KRbLiVTe$_{4}$ in I-4, No. 82 by SCAN+rVV10 => unit cell volume (Z = 2) 588.3 Å³